Computed values

Q: What does r2SCAN+rVV10 give for Ta4BTe4 in Pbam, No. 55?
A: The cell volume V (36 atoms) is 891.0 Å³.

Task: estimate the LDA result for scandium monochloride (ScCl) in R-3m, No. 166.
Answer: unit cell volume (hexagonal axes, Z = 6) 256.4 Å³

Task: estimate the MS1 result for Sc3AlN in Pm-3m.
Answer: volume of the unit cell (Z = 1) 87.05 Å³

Task: estimate the PET-OMat-S (machine-learned potential) result for yttrium cobaltite (YCoO3) in Pnma, No. 62.
Answer: conventional cell volume 209.7 Å³ and number of atoms in the cell 20

Task: estimate the LDA result for LiSr2RuO6 in I4/m, No. 87 (remark: doubtful).
Answer: unit cell volume 224.9 Å³ and number of formula units Z 2

Q: What does WC give for GeSi3 in P3m1?
A: The volume of the unit cell is 82.89 Å³ and the number of atoms in the cell is 4.

Task: estimate the RPBE result for CeCu2Si2 in I4/mmm, No. 139.
Answer: unit cell volume (10 atoms) 168.3 Å³

Task: estimate the PBE result for GeBi2Se2Te2 in Pmm2, No. 25.
Answer: cell volume (Z = 2) 458.0 Å³

Q: What does MACE-MPA-0 (machine-learned potential) give for BaMgIn2Ga2 in P-3m1, No. 164?
A: The unit cell volume is 159.0 Å³ and the number of atoms in the cell is 6.

Task: estimate the r2SCAN result for kyanite (Al2SiO5) in P-1, No. 2.
Answer: volume of the unit cell 293.5 Å³ and number of formula units Z 4

Q: What does vdW-DF2 give for MgHfBi in P4/nmm, No. 129?
A: The unit-cell volume is 155.3 Å³ and the number of atoms in the cell is 6.

Q: What does r2SCAN+D3(BJ) give for HfMoCN in Pmn21, No. 31?
A: The cell volume V (8 atoms) is 90.81 Å³ and the volume per atom is 11.35 Å³.

Q: What does PET-OMat-S (machine-learned potential) give for YScSb in I4/mmm, No. 139?
A: The volume of the unit cell is 309.8 Å³ and the number of atoms in the cell is 12.

Task: estimate the r2SCAN+rVV10 result for CoTa2S6 in P-1, No. 2.
Answer: volume of the conventional unit cell 176.3 Å³, number of atoms in the cell 9 and volume per atom 19.59 Å³

Task: estimate the HSE06 result for ZrAuAl2 in P4/mmm, No. 123.
Answer: conventional cell volume (4 atoms) 69.60 Å³

Q: What does r2SCAN give for Ba2Cu3O6 in P4212, No. 90?
A: The cell volume V is 338.4 Å³ and the number of atoms in the cell is 22.